BaSr2Pb3Se6 (space group C2/m) was studied in r²SCAN, where its m_h* (harmonic average over directions) equals 0.380 m₀ and its maximum zone-centre vibrational frequency of the computational cell equals 147.8 1/cm.
Within r2SCAN+rVV10, C5H16CdCl2O9P2 (space group P-1) is found to have an energy above the ground-state hull of 158 meV/atom, a crystal binding energy relative to isolated atoms of 4.10 eV atom⁻¹ and a density ρ of 2.17 g/cc.
Within r²SCAN, CaRhGe2 (space group Cmcm) is found to have an unscreened Drude plasma frequency ħω_p of 4.98 eV, a minimum Drude plasma frequency over polarization directions of 3.70 eV, a lowest plasmon energy of 14.06 eV, a plasmonic figure of merit −ε′/ε″ at 633 nm of 0.30, a solar energy absorption of an opaque layer of 41 % and a T_vis of a 10 nm film of 39 %.
Within r²SCAN, VPd4Pt3 (space group Immm) is found to have a magnitude of the V spin magnetic moment with spin-orbit coupling of 1.34 μ_B.
Within r2SCAN with HSE06 band edges, Si on Al's site in Cu2InAlS4 (space group I-4) (in the growth that favours it most) (remark: further charges may be stable) is found to have a defect formation energy ΔH_D,q (q = +1, E_F = E_V) of -0.65 eV, a defect formation energy ΔH_D,q (q = -1, E_F = E_V) of 3.87 eV and a defect formation energy ΔH_D,q (q = -2, E_F = E_V) of 6.43 eV.
CaPbSeO6 (space group P312) was studied in r²SCAN, where its C33 equals 112.5 GPa, its C44 equals 41.45 GPa, its ν_VRH equals 0.299, its polycrystalline longitudinal sound velocity equals 5.321 km/s, its polycrystalline transverse sound velocity equals 2.850 km/s and its Debye temperature from elastic wave velocities equals 400.4 K.
Electrons in tetragonal InTe (space group I4/mcm) was studied in HSE06 + SOC, where its 900 K Seebeck coefficient when doped to 1e+18 carriers per cubic centimeter equals -73 uV/K, its 900 K Seebeck coefficient when doped to 1e+19 carriers per cubic centimeter equals -119 uV/K, its 900 K Seebeck coefficient when doped to 1e+20 carriers per cubic centimeter equals -211 uV/K and its 900 K Seebeck coefficient when doped to 1e+21 carriers per cubic centimeter equals -91 uV/K.
Within HSEsol, CuSiO3·H2O (space group R-3) is found to have a C33 of 186 GPa, a C44 of 46.4 GPa and a C66 of 45.6 GPa.
Within r2SCAN+rVV10, Rb4P2Se9 (space group C2/c) is found to have an electron occupation of the 4p subshell per rubidium atom of 6.0, a Rb 4p-band center vs. VBM (occupied states) of -10.36 eV, an electron occupation of the 3p subshell per phosphorus atom of 3.0, an electron occupation of the 4p subshell per selenium atom of 4.5 and a Se 4p-band center vs. VBM (occupied states) of -1.94 eV.
Within GLLB-SC, MgHCl (space group P63/mmc) (+2.25% biaxial strain in the (11-20) plane, other dimensions held) is found to have a CBM effective mass of 0.50 m₀.
Within r2SCAN+rVV10, YScBiSe (space group R3m) is found to have a bismuth electric field gradient (V_zz) of -3.20 ×10²¹ V/m², an asymmetry parameter of the electric field gradient at Bi of 0.00, a size of the Bi NMR quadrupolar coupling C_Q of 32.6 MHz, a maximum bismuth nuclear quadrupole resonance (NQR) frequency of 5.44 MHz, a selenium electric field gradient (V_zz) of -2.88 ×10²¹ V/m² and an asymmetry parameter of the electric field gradient at Se of 0.00.
Hole-type charge carriers in ordered Ge0.4375Si0.5625 (space group P1) was studied in HSE06 + SOC, where its maximum PF/τ at 300 K with a Seebeck coefficient of at least 100 μV/K in magnitude equals 9.7 ×10¹⁰ W/(m K² s).
Ga3Al (space group Pm-3m) was studied in r²SCAN, where its volume per atom equals 17.1 Å^3/atom.
Within r2SCAN+rVV10, a film of P63/mmc AuSn(0001) on Fm-3m strontium oxide (100) is found to have a shortest distance across the interface of 2.18 angstrom and an interface dipole Δ of 2.00 eV.
The (0 0 1) surface of SrB2S4 (space group P21/c) (Sr termination above BS, from the bulk band edges) was studied in HSE06, where its surface ionization potential equals 5.91 eV.
Within GGA-PBEsol, a lead-on-tin substitution in Ag2MnSnS4 (space group I-42m) (1 of 4 replaced) is found to have a cell parameter a of 5.594 angstrom, a lattice constant c of 11.57 angstrom, an average nearest-neighbor distance at the 4-coordinate dopant site of 2.677 angstrom and a ΔV/V (per-atom volumes) of 0.418 %.